{"compound": "CoSc2VN4", "space_group": "P21/c", "method": "r²SCAN+rVV10", "unit cell volume (Z = 4) [Å³]": 310.7, "volume per atom [Å³]": 9.710}
{"compound": "Na2O", "space_group": "Pn-3m", "method": "PBEsol+D3", "cell volume V (Z = 2) [Å³]": 123.1}
{"compound": "In₅NP₃As", "space_group": "#44", "method": "PET-OMat-S (machine-learned potential)", "unit cell volume (20 atoms) [Å³]": 491.3}
{"compound": "CdNi3S4", "space_group": "Pm-3n", "method": "r2SCAN meta-GGA", "conventional cell volume [Å³]": 256.0, "number of atoms in the cell": 16}
{"compound": "ErCuAs2", "space_group": "P4/nmm", "method": "r2SCAN meta-GGA", "unit cell volume (8 atoms) [Å³]": 145.9}
{"compound": "HfIrCu", "space_group": "Cmcm", "method": "rev-vdW-DF2", "volume of the conventional unit cell (12 atoms) [Å³]": 194.0}
{"compound": "Sr₂PdPuO₆", "space_group": "#148", "method": "r2SCAN meta-GGA", "cell volume V (hexagonal axes) [Å³]": 415.8, "number of atoms in the cell": 30}
{"compound": "Ni₂Hg₃P₁₀", "space_group": "#160", "method": "GGA-PBE", "conventional cell volume (hexagonal axes, Z = 3) [Å³]": 859.5}
{"compound": "Sc₂GaAlAs₄", "space_group": "#38", "method": "SevenNet-l3i5 (machine-learned potential)", "unit cell volume [Å³]": 425.1, "number of formula units Z": 2}
{"compound": "Nb₄Al₃", "space_group": "#191", "method": "r2SCAN meta-GGA", "unit-cell volume [Å³]": 117.2, "number of atoms in the cell": 7}
{"compound": "Cu₂CoSnS₄ (CCoTS)", "space_group": "#121", "method": "AM05", "volume of the unit cell (Z = 2) [Å³]": 299.0}
{"compound": "KMgPdCl₆", "space_group": "#5", "method": "r²SCAN+rVV10", "cell volume [Å³]": 474.5, "number of atoms in the cell": 18, "volume per atom [Å³]": 26.36}